DFT results

cubic InHfPd2 (space group Fm-3m, #225); AM05; volume of the conventional unit cell 274.1 Å³; number of atoms in the cell 16; volume per atom 17.13 Å³
CdVO3 (space group Cmcm); LDA; volume of the conventional unit cell 313.4 Å³; number of atoms in the cell 20; volume per atom 15.67 Å³
orthorhombic Th3MnN6 (space group Cmc21, #36); r²SCAN; volume of the conventional unit cell (Z = 4) 617.6 Å³
YCo3B2 (space group P6/mmm); r²SCAN; volume of the conventional unit cell (Z = 1) 64.50 Å³
orthorhombic IrBaAs2 (space group Cmcm, #63); PET-OMat-S (machine-learned potential); volume of the conventional unit cell 374.9 Å³; number of atoms in the cell 16
hexagonal GaPdZr (space group P63/mmc, #194); r²SCAN; volume of the conventional unit cell (6 atoms) 102.6 Å³; volume per atom 17.10 Å³
YZrSbO6 (space group P312); PBEsol; volume of the conventional unit cell (9 atoms) 119.2 Å³
tetragonal Pb2ZrHfBa4O12 (space group I4/mmm, #139); PBEsol; volume of the conventional unit cell (40 atoms) 600.8 Å³
2H-WSSe (space group P63mc); r²SCAN+D3(BJ); volume of the conventional unit cell 115.0 Å³; number of formula units Z 2; volume per atom 19.17 Å³
orthorhombic Al2InBP4 (space group Imm2, #44); MACE-MPA-0 (machine-learned potential); volume of the conventional unit cell (Z = 2) 314.1 Å³
rhombohedral VNiSc2O6 (space group R3, #146); r²SCAN; volume of the conventional unit cell (hexagonal axes, 30 atoms) 318.0 Å³
orthorhombic Mo5Ta3 (space group Imm2, #44); HISS; volume of the conventional unit cell (16 atoms) 259.1 Å³
orthorhombic CrSmSr2Te5 (space group Cmc21, #36); PBE; volume of the conventional unit cell 1227 Å³; number of atoms in the cell 36; volume per atom 34.07 Å³
trigonal Ga2AlCu3Te6 (space group P31m, #157); PET-MAD-S 1.6 (machine-learned potential); volume of the conventional unit cell (Z = 1) 331.8 Å³
monoclinic BeMg2O3 (space group C2/c, #15); r²SCAN; volume of the conventional unit cell 235.2 Å³; number of formula units Z 4; volume per atom 9.800 Å³
monoclinic GaAl3S4Se2 (space group Cm, #8); r²SCAN; volume of the conventional unit cell 493.2 Å³; number of atoms in the cell 20; volume per atom 24.66 Å³